crystal & space group & case & functional & result \\
\hline
KBa4Cl10 & C2/m & - & r2SCAN+rVV10 & ΔE$_f$ -2.68 eV/atom \\
LiZrRhSn & F$\bar{4}$3m, #216 & Pd substitutional on Rh, 1 in 8 & SevenNet-0 (machine-learned potential) & substitutional energy 0.07 eV \\
orthorhombic LaTiO$_3$ & Pnma, #62 & V$_{\mathrm{O}}$ migration, ion charge: -2, path: the easiest that leads in all three directions & r2SCAN+U on a learned potential's paths & 3D migration barrier 1.38 eV \\
Na$_6$PbO$_5$ & I4mm, #107 & - & DFT-r2SCAN & average phonon frequency of the Na atoms 210 cm⁻¹; average phonon frequency of the Pb atoms 132 cm⁻¹; average phonon frequency of the O atoms 339 cm⁻¹ \\
TiCoB & Cmcm & - & DFT-PBEsol & net spin moment 0.45 μB per atom \\
Sc4GeSe3 & Cmmm & - & DFT-r2SCAN & absorption cross section per particle volume (C$_{abs}$/V) for a small sphere immersed in water, 400 to 700 nm 18 μm²/μm³; absorption cross section per particle volume (C$_{abs}$/V) for a small sphere immersed in water, 700 to 1350 nm 15 μm²/μm³ \\
CoRh$_2$Zn & Fm$\bar{3}$m, #225 & - & DFT-r2SCAN & D(E$_F$) 0.80 per eV per atom \\
YRh$_3$SiB & P$\bar{6}$m2, #187 & - & DFT-r2SCAN & Y 4d orbital occupancy per atom 1.9; band center ε_4d − E$_F$ of occupied Y states -2.85 eV; Rh 4d orbital occupancy per atom 8.3; band center ε_4d − E$_F$ of occupied Rh states -3.23 eV; Si 3p orbital occupancy per atom 2.7; band center ε_3p − E$_F$ of occupied Si states -4.45 eV \\
MnPd$_4$Te & C2/m, #12 & - & DFT-r2SCAN & average volume per atom 16.1 Å³ per atom \\
β-MnB & - & spins up-down-up-down & DFT (LDA) & maximum site-projected spin moment 0.607 Bohr magnetons \\
TaVGe & P4/nmm, #129 & - & DFT-r2SCAN & absolute local spin moment on V including SOC 0.52 Bohr magnetons \\
Li6MoNiAs4 & I222 & - & r2SCAN+rVV10 & average volume per atom 16.9 Å³ per atom \\
Ba3Sc2MoO9 & P-3m1 & - & r2SCAN shifted to the HSE06 gap & refractive index in the long-wavelength limit 2.18; optical permittivity ε$_{opt}$ 4.75; real part of the complex refractive index at 589 nm 2.26; birefringence Δn at long wavelengths 0.006; Δn at 589 nm 0.004; V$_d$ 18 \\
NaCu$_3$S$_2$ & R$\bar{3}$m, #166 & - & PET-OMAD-S (machine-learned potential) & ΔE$_f$ -0.30 eV/atom \\
LiHgGaCl$_4$ & C2/m, #12 & - & r2SCAN+rVV10 & Hg 5d orbital occupancy per atom 10; mean energy of the filled mercury 5d states measured from the valence band edge -4.17 eV; Ga 4s orbital occupancy per atom 0.8; mean energy of the filled gallium 4s states measured from the valence band edge -9.61 eV; Ga 4p orbital occupancy per atom 1.5; Cl 3p orbital occupancy per atom 5.5 \\
BaCu4As2 & Cmmm & at 15 GPa & PET-OMAD-S (machine-learned potential) & lowest ω$_{opt}$(Γ) (< 0 if imaginary) 44.80 cm⁻¹ \\